Computed values

DFT-r2SCAN gives stannite BeCu2S4Sn a unit cell volume (16 atoms) of 293.0 Å³ and a volume per atom of 18.31 Å³.

PET-OMat-S (machine-learned potential) gives Ba2RhSe6Sr (space group Fm-3m, #225) a unit-cell volume (Z = 4) of 1215 Å³.

MS2 gives C4Ta3Ti (space group Pm-3m, #221) a unit cell volume of 86.37 Å³ and a number of formula units Z of 1.

PET-OMAD-S (machine-learned potential) gives AgRhSc2 (space group P4/mmm, #123) a unit cell volume of 70.15 Å³ and a number of formula units Z of 1.